{"compound": "CuAlSnSe4", "space_group": "I-4, no. 82", "method": "r2SCAN+SOC", "remark": "The undoped crystal's own electrons and holes change the coefficient by 10 μV/K or more up to 10¹⁸ per cm³ at 900 K, and the second set's often at heavier doping and lower temperature too. Those values hang on the gap, and on giving electrons and holes the same relaxation time. r2SCAN usually makes a gap too narrow. HSE06 gives these bands a gap of 1.52 eV", "undoped Seebeck coefficient at 600 K in the density-of-states scattering model [uV/K]": -732, "undoped Seebeck coefficient at 900 K in the density-of-states scattering model [uV/K]": -478}
{"compound": "Ti2MnAl3", "space_group": "P63/mmc, no. 194", "method": "r2SCAN", "modulus of rigidity [GPa]": 95.9, "elastic modulus (E) [GPa]": 225, "Poisson's ratio": 0.17, "crystal density [g/cc]": 4.11, "bulk modulus [GPa]": 114, "elastic anisotropy index Aᵁ": 0.01}
{"compound": "CsCr5S8", "space_group": "C2/m", "method": "r2SCAN", "mean atoms-in-molecules (AIM) basin volume for Cs [Å^3]": 32.2, "mean atoms-in-molecules (AIM) basin volume for Cr [Å^3]": 9.7, "mean atoms-in-molecules (AIM) basin volume for S [Å^3]": 23.7}
{"compound": "zinc blende GaAs", "space_group": "F-43m, no. 216", "system": "As monovacancy", "method": "HSE06", "remark": "v_As can rearrange into a lower defect", "metastable (+3/+2) triple donor level above the valence band [eV]": 0.24, "metastable (+3/+2) triple donor level below the conduction band [eV]": 1.11, "metastable (+1/0) donor level above the valence band [eV]": 0.95, "metastable donor ionization energy (+1/0) [eV]": 0.40, "metastable acceptor ionization energy (0/−1) [eV]": 0.61, "metastable (0/−1) acceptor level below the conduction band [eV]": 0.74}